We ran PET-MAD-S 1.6+D3(BJ) (machine-learned potential) on trigonal Te in P3121 and found that its unit cell volume (3 atoms) is 104.5 Å³ and its volume per atom is 34.84 Å³.

We ran r2SCAN meta-GGA on HoPdSb in F-43m and found that its unit cell volume (Z = 4) is 279.7 Å³ and its volume per atom is 23.31 Å³.